Calculated properties

Fe6O7F5 (Pm, #6) by r2SCAN+U → total magnetic moment per atom 0.06 Bohr magnetons per atom
Hf2Ta4Rh5Ir2Sb7 (P1, #1) by r²SCAN → volume 20.7 Å³ per atom
Ba2ThMg2Bi4 (C2/m, #12) by r2SCAN+rVV10 shifted to the HSE06 gap → calculated offset of the absorption onset above the band gap 0.23 eV, absorption threshold for vertical transitions at α = 10 μm⁻¹ 1.43 eV, direct optical absorption coefficient α at λ = 589 nm 33 per μm, photovoltaic efficiency limit of a 0.5 μm film from direct optical transitions 1.8 %
single-layer h-BN on an IrO2(110) electrode by r2SCAN+rVV10 → work of separation without relaxation 1.366 J m⁻², interlayer distance 1.959 Å, contact work function 6.013 eV, ΔE_vac on adding the sheet -0.382 eV
SrAu2P4 (Fddd, #70), at a temperature of 600 K by r²SCAN → third-order force as a percentage of the second-order force for classical thermal displacements 26, four-phonon scattering as a percentage of all scattering of heat-carrying phonons 19, percentage contribution of tunneling to thermal conductivity 19
BaGaBi2 (C2/c, #15) by r2SCAN+rVV10 → average imaginary part of the interband relative permittivity (800–2500 nm) 18
C11H22INO2 (P2_1, #4) by r2SCAN+rVV10 → electron mass in a direction 8° away from the perpendicular to the b–c plane 1.1 m0, m_e* along b 1.2 m0, conduction-band effective mass at 8° from the c axis 2.3 m0
CoCN2 (P6_3/mmc, #194) by r²SCAN → E_form 0.18 eV atom⁻¹